DFT results

Formula & Symmetry & Functional & Unit-cell volume (96 atoms) [Å³] \\
\hline
Ba$_4$Al$_6$O$_{12}$(O$_2$) & Fmm2 & DFT-r2SCAN & 1668 \\